formula	space group	method	remark	result
CoPt2Mo	Cmcm	MACE-MPA-0 (machine-learned potential)	-	conventional cell volume 226.4 Å³; number of formula units Z 4
NiCoIr10	I4/mmm	PET-OMat-S (machine-learned potential)	-	cell volume V 334.8 Å³; number of formula units Z 2; volume per atom 13.95 Å³
L21 Rh2MnGe	-	PBE	-	cell volume V (16 atoms) 224.2 Å³
m-ZrLi2O3	-	r2SCAN+rVV10	-	unit cell volume 239.8 Å³; number of atoms in the cell 24; volume per atom 9.990 Å³
AlLuO3	Pnma	r2SCAN	-	unit cell volume 198.4 Å³; number of atoms in the cell 20
Pt2YLu2	P42/mnm	r2SCAN	-	volume of the unit cell 452.8 Å³; number of formula units Z 4; volume per atom 22.64 Å³
Pb4BaSe5	Immm	r2SCAN	-	unit cell volume (Z = 2) 618.1 Å³; volume per atom 30.91 Å³
IrMo2B2	P4/mbm	PBEsol	-	cell volume V 110.8 Å³; number of formula units Z 2; volume per atom 11.08 Å³
SnSb2Te4	C2/m	r2SCAN	doubtful: the cells may differ in a second way, such as a distortion that only some of them made, so their differences needn't come from the stated change	unit cell volume 447.3 Å³; number of formula units Z 2
Mg2Ag5In2	Amm2	r2SCAN	-	volume of the unit cell (Z = 2) 337.3 Å³; volume per atom 18.74 Å³
NiPtBa2O6	Fm-3m	PET-OMat-S (machine-learned potential)	-	conventional cell volume 546.1 Å³; number of formula units Z 4
TiSiC2	P63mc	CHGNet 0.3.0 (machine-learned potential)	-	unit cell volume (8 atoms) 92.71 Å³
Ag2Cu	P63/mmc	EAM (force field)	-	cell volume 94.11 Å³; number of formula units Z 2
VBiPb2O6	P4/mmm	PBEsol+U	not the ground state	unit cell volume 140.4 Å³; number of formula units Z 1
PdAu4Ag4	I4/mmm	r2SCAN	-	cell volume 306.8 Å³; number of formula units Z 2
BaNaSF	P4/nmm	PET-MAD-S 1.6 (machine-learned potential)	-	volume of the conventional unit cell 180.8 Å³; number of atoms in the cell 8; volume per atom 22.60 Å³
Li6Sb2SeS5	P1	PBEsol	-	cell volume 279.4 Å³; number of formula units Z 1
La2Mg2Sb2P	I4/mmm	r2SCAN	-	conventional cell volume (14 atoms) 391.9 Å³
delta-WN	-	PBEsol	-	volume of the conventional unit cell 20.20 Å³; number of atoms in the cell 2
Y2Zn2Te	P-6m2	optPBE-vdW	-	cell volume (Z = 1) 123.9 Å³
TiCdO3	R3c	PBEsol	-	cell volume (hexagonal axes) 337.3 Å³; number of formula units Z 6; volume per atom 11.24 Å³
BiLu2O3F3	Imm2	HSE06	-	cell volume V 245.0 Å³; number of formula units Z 2
B2NAs	P3m1	LDA	-	conventional cell volume 37.59 Å³; number of formula units Z 1
Hg3CdTe4	P-43m	SevenNet-l3i5 (machine-learned potential)	-	conventional cell volume 294.6 Å³; number of formula units Z 1
La3YSb4Te4	Pmm2	r2SCAN+rVV10	-	unit-cell volume 363.2 Å³; number of atoms in the cell 12
Ti5C4N	R-3m	r2SCAN	-	volume of the unit cell (hexagonal axes) 300.0 Å³; number of atoms in the cell 30
ZnNaAs	P-6m2	PBEsol+D3(BJ)	-	unit cell volume 63.15 Å³; number of formula units Z 1
SnZn4Cu5	P4/mmm	PBEsol	-	unit cell volume (10 atoms) 134.1 Å³
AuTlI2	P42/m	HSE06	-	unit cell volume (Z = 2) 441.0 Å³; volume per atom 55.12 Å³
Mn2CrTaO6	R3	r2SCAN+U	-	conventional cell volume (hexagonal axes, 30 atoms) 328.2 Å³
Si2GeSb4	P21/m	PET-OMAD-S (machine-learned potential)	-	unit cell volume 438.8 Å³; number of formula units Z 2
RbAsF6	R-3	PET-MAD-S 1.6 (machine-learned potential)	-	unit cell volume (hexagonal axes) 360.3 Å³; number of formula units Z 3; volume per atom 15.01 Å³